Calculated properties

Compound  Space group  Functional  Result
double perovskite Sr2MgWO6  I4/m, no. 87  PET-OMat-S (machine-learned potential)  cell volume V 257.8 Å³; number of formula units Z 2; volume per atom 12.89 Å³
AlInGa6Te6Se2  Cm, no. 8  rev-vdW-DF2  cell volume V 959.9 Å³; number of formula units Z 2
Mg3Cd3SSe5  P3m1  GGA-PBEsol  cell volume V (12 atoms) 318.8 Å³
Zn2GeSiN4  I-42m, no. 121  GGA-PBEsol  cell volume V 171.0 Å³; number of atoms in the cell 16; volume per atom 10.69 Å³
Mo2Se3Te  P3m1, no. 156  PET-OMAD-S+D3(BJ) (machine-learned potential)  cell volume V 117.9 Å³; number of formula units Z 1
Al4GaN3O3  Pmm2, no. 25  GGA-PBEsol  cell volume V 127.2 Å³; number of formula units Z 1
Al8SbP7  P3m1, no. 156  HSE06 hybrid DFT  cell volume V 343.5 Å³; number of atoms in the cell 16
Al5PBi2Sb2  Imm2  GGA-PBEsol  cell volume V (Z = 2) 563.8 Å³
cubic Ca2Sn  Fm-3m, no. 225  r2SCAN meta-GGA  cell volume V (Z = 4) 429.4 Å³; volume per atom 35.78 Å³
LaPdInGa2  I-4m2, no. 119  HSE06 hybrid DFT  cell volume V 211.1 Å³; number of atoms in the cell 10
Sc2V11Ni3  P4/mmm, no. 123  GGA-PBEsol  cell volume V 213.1 Å³; number of formula units Z 1
Ti2CuH2  I4/mmm, no. 139  r²SCAN+D3  cell volume V (10 atoms) 97.70 Å³